amorphous W61Si17Zr13Ti9 / r²SCAN (remark: a learned potential made the glass; this method failed its lab check) / combined electronic and vibrational thermal conductivity at 100 K 1.75 W m⁻¹ K⁻¹ / combined electronic and vibrational thermal conductivity at 150 K 2.48 W m⁻¹ K⁻¹ / combined electronic and vibrational thermal conductivity at 200 K 3.20 W m⁻¹ K⁻¹ / combined electronic and vibrational thermal conductivity at 250 K 3.91 W m⁻¹ K⁻¹ / combined electronic and vibrational thermal conductivity at 400 K 6.07 W m⁻¹ K⁻¹ / combined electronic and vibrational thermal conductivity at 500 K 7.53 W m⁻¹ K⁻¹
amorphous Mo52Ta26Ti22 / r²SCAN (remark: a learned potential made the glass; some cells are partly ordered; this method failed its lab check) / combined electronic and vibrational thermal conductivity at 100 K 2.34 W m⁻¹ K⁻¹ / combined electronic and vibrational thermal conductivity at 150 K 3.36 W m⁻¹ K⁻¹ / combined electronic and vibrational thermal conductivity at 200 K 4.35 W m⁻¹ K⁻¹ / combined electronic and vibrational thermal conductivity at 250 K 5.36 W m⁻¹ K⁻¹ / combined electronic and vibrational thermal conductivity at 400 K 8.42 W m⁻¹ K⁻¹ / combined electronic and vibrational thermal conductivity at 500 K 10.5 W m⁻¹ K⁻¹
amorphous Ti64B30W6 / r²SCAN (remark: a learned potential made the glass; this method failed its lab check) / combined electronic and vibrational thermal conductivity at 100 K 1.66 W m⁻¹ K⁻¹ / combined electronic and vibrational thermal conductivity at 150 K 2.37 W m⁻¹ K⁻¹ / combined electronic and vibrational thermal conductivity at 200 K 3.02 W m⁻¹ K⁻¹ / combined electronic and vibrational thermal conductivity at 250 K 3.64 W m⁻¹ K⁻¹ / combined electronic and vibrational thermal conductivity at 400 K 5.46 W m⁻¹ K⁻¹ / combined electronic and vibrational thermal conductivity at 500 K 6.68 W m⁻¹ K⁻¹
Ni52Nb19Si29 glass (at.%) / r²SCAN (remark: a learned potential made the glass; this method failed its lab check) / combined electronic and vibrational thermal conductivity at 100 K 1.81 W m⁻¹ K⁻¹ / combined electronic and vibrational thermal conductivity at 150 K 2.57 W m⁻¹ K⁻¹ / combined electronic and vibrational thermal conductivity at 200 K 3.28 W m⁻¹ K⁻¹ / combined electronic and vibrational thermal conductivity at 250 K 3.96 W m⁻¹ K⁻¹ / combined electronic and vibrational thermal conductivity at 400 K 5.97 W m⁻¹ K⁻¹ / combined electronic and vibrational thermal conductivity at 500 K 7.28 W m⁻¹ K⁻¹